MgAg2 [Immm] was studied in PET-MAD-S 1.6 (machine-learned potential), where its unit cell volume (6 atoms) equals 106.6 Å³.